DFT results

## NiAs-type ScTe, ε_[11-20] = -1.5%, uniaxial
r2SCAN results
lowest zone-centre optic mode frequency (negative when imaginary): 119.3 1/cm

## Eu3Cu2Se4 (space group C2/m)
r2SCAN results
remark: the magnetic order is undecided
maximum magnetic moment on an individual atom: 6.84 Bohr magnetons
Js: 1.13 T
magnitude of the spin polarisation of the Fermi-level density of states: 100 %
energetic preference for ferromagnetism over the lowest-lying alternative ordering: 1 meV per magnetic atom

## SrCaMn2O6 (space group Pmc21)
r²SCAN+U results
energy above the ground-state hull: 40 meV per atom
density: 5.19 g/cc

## Ag2SnSSe2 (space group Cmc21)
LDA results
computed band gap: 0.0 eV